DFT results

cesium lithium phosphide Cs$_3$Li$_3$P$_2$ (space group No. 166); WC; cell volume per atom 30.6 Å3/atom
half-Heusler LiCdP (space group No. 216); PBE0; cell volume per atom 18.8 Å3/atom